First-principles data

Task: estimate the a learned potential, at 300 K with vibrations, on a structure that the potential relaxed and DFT didn't result for Ba1 Na1 O6 Ta2 (space group Fm-3m, cubic).
Answer: finite-temperature volume V at 300 K (MLIP, vibrations included) 12.99 A^3/atom